Simulation summary

SrAu₂SnSeS₃ in P1 by r2SCANh (remark: doubtful: it includes the strain energy of another functional's geometry) → energy of mixing from SrAu2SnSe4 and SrAu2SnS4 in the I222 structure 0.259 meV/atom